r2SCAN+U gives double perovskite Sr₂NiMoO₆ [I4/m] an E_above_hull of 0.0 meV/atom and a calculated density of 5.80 g cm⁻³.

r2SCAN meta-GGA predicts that Al3 Co1 La1 [Pnma] has an Al 3p PDOS per atom integrated over occupied states of 2.1 and an aluminum 3p band centre (filled states only, Fermi level at zero) of -3.09 eV.

r2SCAN meta-GGA predicts that Al2 Ca1 Pt1 Si1 [I4mm] has an EFG Vzz (Ca) of 2.06 ×10²¹ V/m², an asymmetry parameter of the electric field gradient at Ca of 0.00, a Ca quadrupolar coupling constant CQ (absolute value) of 2.03 MHz, a highest-frequency Ca NQR line of 0.435 MHz, an EFG Vzz (Al) of 2.06 ×10²¹ V/m² and an asymmetry parameter of the electric field gradient at Al of 0.02.

r2SCAN meta-GGA gives Hf2V4Zn3C3 [C2/c] a calculated band gap with SOC of 0.00 eV.

DFT (PBEsol) gives the neutral point defect V_In in In1 S1 Ti2 [R3m] (periodic cell with 28 atoms) a density of states N(E) averaged over approximately EF ± 0.4 eV of 0.814 states/eV per atom.

r2SCAN meta-GGA predicts that Ca2 Ga2 O5 [Ima2] has a formation energy of -2.63 eV atom⁻¹.

r2SCAN meta-GGA predicts that B2 Ba2 O6 Sr1 [R3̄m] has an electron effective mass m* of 0.56 m₀.

r2SCAN meta-GGA gives F6 O3 Pb1 Tc2 [P3̄m1] a calculated bandgap energy of 0.00 eV.